Simulation summary

CoGaAlO4 in No. 76, at 600 K by r2SCAN+U → median mean free path (MFP) of heat-conducting phonons 110 nm, κ-weighted median phonon speed 4.5 km s⁻¹, τ_median of heat-conducting phonons 17 ps
Pt2CrSe6 in No. 12, at 600 K by r2SCAN+rVV10 → median mean free path (MFP) of heat-conducting phonons 21 nm, κ-weighted median phonon speed 1.9 km s⁻¹, τ_median of heat-conducting phonons 9.5 ps
Al(SeO4)F in C2/c, at 600 K by r²SCAN → median mean free path (MFP) of heat-conducting phonons 4.5 nm, κ-weighted median phonon speed 3.1 km s⁻¹, τ_median of heat-conducting phonons 1.6 ps
AlF3 (aluminum fluoride) in No. 204, at 300 K by r²SCAN → median mean free path (MFP) of heat-conducting phonons 9.6 nm, κ-weighted median phonon speed 3.5 km s⁻¹, τ_median of heat-conducting phonons 3.2 ps